Calculated properties

Formula	Symmetry	System	Method	Result
Tl₂LaAcSe₂S₂	P2/m	+2.25% shear strain between [010] and [100]	r2SCAN	mean distance to the nearest neighbour 3.046 Å; shortest distance from Ac to its first shell of neighbours 2.992 Å; longest distance from Ac to its first shell of neighbours 3.108 Å
RhZrAs	F-43m	(110) face, 8.5 Å film	r2SCAN	mean distance to the nearest neighbour 2.552 Å; distance between the film's outermost nuclei 6.524 Å; shortest distance between two atoms 2.500 Å
BaRh2Zn	R-3m	(11-20) surface, 4.4 Å film	r2SCAN	mean distance to the nearest neighbour 2.600 Å; distance between the film's outermost nuclei 2.564 Å; shortest distance between two atoms 2.410 Å
Co₂Sc₂Mg₃	C2/m	-2.4% uniaxial strain along [001], other dimensions held	r2SCAN	mean distance to the nearest neighbour 2.499 Å; shortest distance from Mg to its first shell of neighbours 2.605 Å; longest distance from Mg to its first shell of neighbours 3.315 Å
NiSc₂La	P4/mmm	(110) face, 4.6 Å film	r2SCAN	mean distance to the nearest neighbour 2.604 Å; distance between the film's outermost nuclei 2.228 Å; shortest distance between two atoms 2.447 Å
Zn₄MgS₃Se₂	R3m	+3.6% uniaxial strain along [1-100], other dimensions held	PBEsol	mean distance to the nearest neighbour 2.389 Å; shortest distance from Mg to its first shell of neighbours 2.438 Å; longest distance from Mg to its first shell of neighbours 2.474 Å
Ge₂Se₃	Pnma	on the lattice of Ge2S3	r²SCAN+rVV10	mean distance to the nearest neighbour 2.498 Å; mean distance from the Se site to its 3 nearest neighbours 2.520 Å
RuNi	Pm-3m	on the lattice of NiMn	r2SCAN	mean distance to the nearest neighbour 2.528 Å; mean distance from the Ru site to its 8 nearest neighbours 2.528 Å
Hg₂Mg₃STe₄	R3m	+3% uniaxial strain along [1-100], other dimensions held	HSE06	mean distance to the nearest neighbour 2.747 Å; shortest distance from Te to its first shell of neighbours 2.789 Å; longest distance from Te to its first shell of neighbours 2.854 Å
Cs₂Te₃	Immm	(100) face, 8.8 Å film	r2SCAN	mean distance to the nearest neighbour 3.200 Å; distance between the film's outermost nuclei 7.653 Å; shortest distance between two atoms 2.771 Å
SnY₄Te₄	C2/m	+1.5% biaxial strain in the (100) plane, other dimensions held	r2SCAN	mean distance to the nearest neighbour 3.096 Å; shortest distance from Y to its first shell of neighbours 3.081 Å; longest distance from Y to its first shell of neighbours 3.181 Å
ZnBaO₂	Pna2₁	(100) face, 12.6 Å film	HSE06	mean distance to the nearest neighbour 2.058 Å; distance between the film's outermost nuclei 12.27 Å; shortest distance between two atoms 1.876 Å